Task: estimate the PBEsol result for monoclinic Hf3Ni2Si3Ge (space group #8).
Answer: formation energy -0.80 eV/atom